Q: What does DFT-r2SCAN give for Sn4Zn2Th3 in I-42d?
A: The total magnetic moment per formula unit is 0.00 μB.

Q: What does DFT-PBE give for TaRaCl7 in P312?
A: The total magnetic moment per formula unit is 0.00 μB.